Q: What does PBEsol with spin–orbit coupling give for VIr3 in Pm-3m?
A: The superconducting Tc (mu* = 0.10) is 0.00 K and the superconducting Tc (mu* = 0.16) is 0.00 K.

Task: estimate the r²SCAN result for L12 ScGa3 in Pm-3m.
Answer: superconducting Tc (mu* = 0.10) 3.6 K and superconducting Tc (mu* = 0.16) 1.4 K

Q: What does r²SCAN give for tetragonal Pd5SnSi (palladium tin silicide) in #123?
A: The superconducting Tc (mu* = 0.10) is 0.00 K and the superconducting Tc (mu* = 0.16) is 0.00 K.

Q: What does r²SCAN give for orthorhombic PtGe2 (platinum germanide) in #58?
A: The superconducting Tc (mu* = 0.10) is 1.0 K and the superconducting Tc (mu* = 0.16) is 0.23 K.

Task: estimate the PBEsol with spin–orbit coupling result for hexagonal Pt2Te (platinum telluride) in #194.
Answer: superconducting Tc (mu* = 0.10) 0.83 K and superconducting Tc (mu* = 0.16) 0.17 K

Q: What does r²SCAN give for tetragonal Sr2Rh4ZnAs3 (strontium rhodium zinc arsenide) in #115?
A: The superconducting Tc (mu* = 0.10) is 2.8 K and the superconducting Tc (mu* = 0.16) is 1.2 K.

Task: estimate the r²SCAN result for orthorhombic Zr3S (zirconium sulfide) in #63.
Answer: superconducting Tc (mu* = 0.10) 0.87 K and superconducting Tc (mu* = 0.16) 0.13 K

Task: estimate the r²SCAN result for hexagonal Sc4SeS3 in #194.
Answer: superconducting Tc (mu* = 0.10) 0.55 K and superconducting Tc (mu* = 0.16) 0.00 K